DFT (r2SCAN) gives the neutral S vacancy (site 2 of 2) in Cd5 S2 Te4 Zn1 (Pm) (24-atom cell) an average displacement of first-nearest-neighbor atoms away from the defect site of -0.215 Å and a displacement d_max of the most displaced host atom of 0.729 Å.
DFT (r2SCAN) predicts that Cu2 Mg3 Zn1 (P4/mmm) has a main component V_zz of the EFG tensor at Cu of 0.22 ×10²¹ V/m², a η_Q(Cu) of 0.00, a size of the Cu NMR quadrupolar coupling C_Q of 1.15 MHz, a position of the highest-frequency peak in the copper NQR spectrum of 0.573 MHz, a main component V_zz of the EFG tensor at Zn of -0.40 ×10²¹ V/m² and a η_Q(Zn) of 0.00.
r2SCAN shifted to the HSE06 gap predicts that Ag3 Ca2 O6 Ru1 (C2/m) has a n (E ∥ b, λ = 589 nm) of 2.66, an index of refraction for a-polarized light (589 nm) of 2.69 and an index of refraction at 589 nm for light polarized perpendicular to the ab-plane of 2.96.
r2SCAN+rVV10 with HSE06 band edges predicts that interstitial H in emplectite (BiCuS₂) (in the growth that favours it most) has a defect formation energy at the valence band maximum (q = +1) of 0.69 eV, a defect formation energy at the valence band maximum (q = 0) of 1.73 eV and a defect formation energy at the valence band maximum (q = -1) of 2.43 eV.
r2SCAN+rVV10 shifted to the HSE06 gap predicts that Al1 Se3 Y1 (Cmc2₁) has a n(0) of 2.39, an optical dielectric constant of 5.73, a refractive index n (λ = 589 nm) of 2.55, a long-wavelength birefringence of 0.096, a birefringence (λ = 589 nm) of 0.124 and a threshold energy for direct absorption of 1 per micrometer of 2.95 eV.
DFT (r2SCAN) gives Ag3 Ba1 La2 (P4/mmm) an ω_p of 4.08 eV, an rms electron group velocity at E_F of 4.55 ×10⁵ m/s, a λ × ρ_0 of 14.4 ×10⁻¹⁶ Ω m², a lowest free-carrier plasma energy of 3.14 eV, a largest intraband plasma frequency of 4.48 eV and a figure of merit ρλ along the optimal transport axis of 12.2 ×10⁻¹⁶ Ω m².
DFT (r2SCAN) predicts that B1 Dy3 O9 W1 (P6₃) (at 600 K) has a lattice contribution to the thermal conductivity of 1.7 W/m-K, a phonon thermal conductivity of the isotopically pure crystal of 1.7 W/m-K, a κ_L at 100 nm grain size of 1.5 W/m-K, a phonon thermal diffusivity D_ph of 0.53 mm²/s, a C_V per unit volume of 3.16 MJ/(m³ K) and a heat-capacity-weighted phonon–phonon linewidth in per cent of frequency of 5.4.
PET-OMat-S (machine-learned potential) predicts that Ge1 N1 Na1 (P6₃mc) has a formation enthalpy of -0.18 eV per atom.
DFT (r2SCAN) gives Ba2 Ga3 Ge1 (Fmmm) a CIELAB lightness of 70, an a* coordinate in CIELAB color space of 7, a colour coordinate b* of 1 and a metric chroma C*_ab of 7.
HSE06 with spin–orbit coupling gives Ag2 Hg1 Se3 Si1 Te1 (Cm) a relaxation-time-normalized electrical conductivity of the undoped crystal at 600 K of 0.0023 ×10¹⁸ per Ω m s and a relaxation-time-normalized electrical conductivity of the undoped crystal at 900 K of 0.056 ×10¹⁸ per Ω m s.
r2SCAN+rVV10 gives C19H14Cl2O2 (P-1) an energy above the hull (EAH) of 346 meV per atom, a cohesion energy of 5.05 eV per atom and a mass per unit volume of 1.50 g/cm3.
r2SCAN+rVV10 predicts that La4AsP2S (Imma) has an elastic stiffness constant C44 of 33.6 GPa, an elastic stiffness constant C55 of 33.4 GPa and an elastic stiffness constant C66 of 77.3 GPa.